{"formula": "orthorhombic LiCu2PS4", "sg": "Pmn2_1, No. 31", "xc": "r2SCAN", "shear modulus [GPa]": 29, "Young's modulus [GPa]": 75}
{"formula": "monoclinic La3Mg7Al4", "sg": "C2/m, No. 12", "xc": "r2SCAN", "elastic constant (C44) [GPa]": 49.0, "elastic constant (C55) [GPa]": 19.4, "elastic constant (C66) [GPa]": 41.9, "elastic constant (C15) [GPa]": -3.4, "elastic constant (C25) [GPa]": -6.3, "elastic constant (C35) [GPa]": 15.2}
{"formula": "trigonal Ir2Rh", "sg": "P-3m1, No. 164", "case": "(10-10) face, 9.3 Å film", "xc": "PBEsol", "work function [eV]": 5.31}
{"formula": "TlCuSe4", "sg": "P212121", "case": "temperature: 300", "xc": "r²SCAN+rVV10", "lattice thermal conductivity in its best direction at 300 K by the Boltzmann equation in r2SCAN [W/(m K)]": 0.61, "mean lattice thermal conductivity with one isotope of each element at 300 K by the Boltzmann equation in r2SCAN [W/(m K)]": 0.40, "share of the heat-carrying phonons' scattering that is by four-phonon collisions at 300 K by the Boltzmann equation in r2SCAN [%]": 17.0, "free path beyond which half of the heat is carried at 300 K by the Boltzmann equation in r2SCAN [nm]": 7.5, "lattice thermal conductivity along a at 300 K by the Boltzmann equation in r2SCAN [W/(m K)]": 0.61, "lattice thermal conductivity along b at 300 K by the Boltzmann equation in r2SCAN [W/(m K)]": 0.29}
{"formula": "triclinic Nb3S5", "sg": "P1, No. 1", "xc": "r2SCAN", "elastic constant (C45) [GPa]": -1.2, "elastic constant (C46) [GPa]": -0.4, "elastic constant (C56) [GPa]": 9.4}
{"formula": "akimotoite (MgSiO3)", "sg": "R-3, No. 148", "case": "silicon on the magnesium site (Si_Mg)", "xc": "r²SCAN with HSE06 band edges", "unpaired electrons (charge +2)": 0.00, "unpaired electrons (charge +1)": 1, "unpaired electrons (charge 0)": 0.00, "unpaired electrons (charge -1)": 1, "unpaired electrons (charge -2)": 0.00}
{"formula": "trigonal NiNpCl6", "sg": "P-31m, No. 162", "xc": "r²SCAN+U+rVV10", "band centre from the valence band top (filled shells, Cl 3p) [eV]": -2.30}
{"formula": "orthorhombic Mg3(BO3)2", "sg": "Pnnm, No. 58", "xc": "r2SCAN", "strongest infrared line [cm-1]": 1281, "strongest infrared line's intensity [km/mol]": 1888, "total infrared intensity [km/mol]": 7649, "highest polar longitudinal frequency [cm-1]": 1421}
{"formula": "triclinic C10H7Br3N2O", "sg": "P-1, No. 2", "xc": "r²SCAN+rVV10", "distance to the next valence band [eV]": 0.04}
{"formula": "triclinic Zr2MoO6", "sg": "P-1, No. 2", "xc": "r²SCAN+U", "shear modulus [GPa]": 107, "Young's modulus [GPa]": 279}
{"formula": "tetragonal Ag2ZnAl", "sg": "P4/mmm, No. 123", "xc": "r2SCAN", "mean Bader charge (Ag) [e]": -0.76, "mean Bader charge (Zn) [e]": 0.31, "mean Bader charge (Al) [e]": 1.20}
{"formula": "hexagonal HfV6Ge6", "sg": "P6/mmm, No. 191", "xc": "r2SCAN", "plasma frequency [eV]": 2.35, "rms Fermi velocity [×10⁵ m/s]": 2.72, "resistivity times mean free path [×10⁻¹⁶ Ω m²]": 26.6, "lowest plasma frequency [eV]": 2.16, "highest plasma frequency [eV]": 2.44, "resistivity times mean free path along best axis [×10⁻¹⁶ Ω m²]": 24.6}
{"formula": "Fm-3m CaO(100) on Pm-3m BaZrO3(100)", "xc": "r²SCAN+rVV10", "work of separation [J/m²]": 0.951, "shortest distance across [Å]": 2.24, "interface dipole [eV]": -1.05}
{"formula": "glassy ZTO (Sn:Zn = 73:27)", "xc": "r²SCAN+rVV10", "remark": "a learned potential made the glass", "Cahill-Pohl minimum thermal conductivity at 300 K [W/(m K)]": 0.99, "Cahill-Pohl minimum thermal conductivity at high temperature [W/(m K)]": 1.1, "longitudinal speed of sound [km/s]": 5.35, "transverse speed of sound [km/s]": 2.76}
{"formula": "Mg2SnGeP4", "sg": "I-4", "case": "Mg on Sn's site", "xc": "r²SCAN with HSE06 band edges", "transition level above valence band (-1/-2) [eV]": 0.74, "transition level below conduction band (-1/-2) [eV]": 1.54}
{"formula": "tetragonal ordered Ga0.5Al0.5P", "sg": "P-4m2, No. 115", "case": "hydrogen at an interstitial site (H_i), in the growth that favours it most", "xc": "r²SCAN with HSE06 band edges", "formation energy with Fermi level at valence band top (charge +1) [eV]": 1.06, "formation energy with Fermi level at valence band top (charge -1) [eV]": 3.45}
{"formula": "MoP(10-10) [P-6m2] grown on BaSnF6(10-10) [R-3]", "xc": "r²SCAN+rVV10", "shortest distance across [Å]": 3.08, "interface dipole [eV]": -0.03}
{"formula": "monoclinic AgSe", "sg": "C2/c, No. 15", "xc": "r2SCAN", "nearest neighbours (Ag–Se) [Å]": 2.55}
{"formula": "orthorhombic Cs2S3", "sg": "Cmc2_1, No. 36", "xc": "r²SCAN+rVV10 and r²SCAN", "largest longitudinal e [C/m²]": 0.09, "largest longitudinal d [pC/N]": 7.9, "largest shear d [pC/N]": 15.9, "size of hydrostatic d [pC/N]": 0.8, "largest longitudinal g [mV m/N]": 142, "largest thickness coupling k2 [%]": 0.7}
{"formula": "amorphous In66Si22Ge12 oxide", "xc": "r²SCAN+rVV10", "remark": "a learned potential made the glass", "harmonic heat capacity (500 K) [J/(g K)]": 0.495, "harmonic heat capacity (600 K) [J/(g K)]": 0.514}
{"formula": "ScCo2", "sg": "P63/mmc", "xc": "r2SCAN", "resistivity times mean free path along worst axis [×10⁻¹⁶ Ω m²]": 14.9, "spin polarisation of current [%]": 36}
{"formula": "BaAgCuF6", "sg": "P312", "xc": "r2SCAN", "gap slope with pressure [meV/GPa]": -0.9, "calculated gap slope with log volume [eV]": 0.05, "calculated least direct gap slope with log volume [eV]": 0.08, "log moment slope with log volume": 0.03, "hydrostatic bulk modulus [GPa]": 51.9}
{"formula": "triclinic C26H22Cl2IrN6", "sg": "P-1, No. 2", "xc": "r²SCAN+rVV10", "electrons per atom (filled shells, H 1s)": 0.7, "band centre from the valence band top (filled shells, H 1s) [eV]": -6.66, "electrons per atom (filled shells, Cl 3p)": 5.5, "band centre from the valence band top (filled shells, Cl 3p) [eV]": -2.84}
{"formula": "rhombohedral GaAl2B2Sb5", "sg": "R3m, No. 160", "xc": "PET-OMat-S (machine-learned potential)", "volume [Å³ per atom]": 25.3}
{"formula": "Ni2SiO4 olivine", "case": "(110) face, top layer half a plane of Ni, then 2 O, SiO, O, Ni, half a plane of Ni and Ni", "xc": "r²SCAN+U", "filled surface states above valence top [eV]": 0.17, "empty surface states below conduction bottom [eV]": 2.38, "tensile surface stress averaged over directions [N/m]": -0.7}
{"formula": "CrVO4-type AlPO4", "xc": "HSE06", "calculated band gap [eV]": 7.32, "measured": "AlPO4 (phase not stated): optical gap = 8.1 eV"}
{"formula": "tetragonal CdHfN2", "sg": "I4_1/amd, No. 141", "xc": "LDA", "energy of formation [eV per atom]": -0.99}
{"formula": "tetragonal Mg2Pd9Sb", "sg": "P4/mmm, No. 123", "xc": "r2SCAN", "shear modulus [GPa]": 42.4, "Young's modulus [GPa]": 116, "Poisson ratio": 0.37, "density [g/cm³]": 10, "hydrostatic bulk modulus [GPa]": 149, "universal anisotropy index": 2.1}
{"formula": "orthorhombic YCuAg", "sg": "Cmcm, No. 63", "xc": "PBEsol", "lowest optical phonon at the zone centre (negative if imaginary) [cm⁻¹]": 82.03, "electron-phonon coupling constant λ": 0.332, "electrons' mean free path at 300 K [nm]": 7.381}
{"formula": "monoclinic CrS2IO8", "sg": "C2/m, No. 12", "xc": "r²SCAN+U", "largest spin moment within a sphere [μB]": 2.42}
{"formula": "monoclinic Cu2Te2Se5", "sg": "C2/m, No. 12", "xc": "HSE06", "calculated band gap with spin-orbit coupling [eV]": 0.00}
{"formula": "tetragonal Ba2Rh3AgBi4", "sg": "P-4m2, No. 115", "xc": "r²SCAN+rVV10", "nearest neighbours (Rh–Bi) [Å]": 2.70, "nearest neighbours (Ag–Bi) [Å]": 2.82, "nearest neighbours (Ba–Rh) [Å]": 3.60}